crystal, space group, system, method, remark, result
MgPd5 (010) surface, Cmmm, 2 Pd termination above MgPd, DFT (r2SCAN), -, work function 5.0 eV
InGeAsS, P3m1, -, r²SCAN+rVV10 shifted to the HSE06 gap, -, calculated onset above band gap 0.10 eV; onset of direct absorption at 10 per μm 2.12 eV; direct absorption at 589 nm 8.5 per μm; efficiency of an ideal solar cell 0.5 μm thick by direct absorption 27.4 %
Cr2FeIr8, C2/m, -, DFT (r2SCAN), -, mean Bader basin volume (Cr) 9.1 Å³; mean Bader basin volume (Fe) 9.2 Å³; mean Bader basin volume (Ir) 15.5 Å³
stannite-type Cu2CdSiTe4, -, -, r²SCAN+rVV10, -, net moment 0.0 μB/atom
Ca2SiO4, P21/m, -, DFT (r2SCAN), -, electron mass (along b) 0.46 m_e; electron mass (at 7° from c) 0.61 m_e; electron mass (at 7° from the normal to the bc plane) 0.72 m_e
MnGa2 (101) surface, P4/mmm, -, DFT (r2SCAN), -, surface energy 1.1 J/m2
a-Se43Ge34Te23, -, -, r²SCAN+rVV10, a learned potential made the glass; its conductivities tend to be high, Cahill-Pohl minimum thermal conductivity at 300 K 0.27 W/(m K); Cahill-Pohl minimum thermal conductivity at high temperature 0.27 W/(m K); longitudinal speed of sound 2.30 km/s; transverse speed of sound 1.26 km/s
rhombohedral Ca3SiO5, R3m, "point defect P_Si, 3a (0, 0, 0.22), allowed μi giving the lowest defect ΔHf", r²SCAN with HSE06 band edges, "further charges may be stable; The perfect crystal gains by a distortion that a defect or a carrier set off in another calculation, so it is probably unstable at 0 K, and these numbers are for the undistorted form", formation energy with Fermi level in mid gap -0.51 eV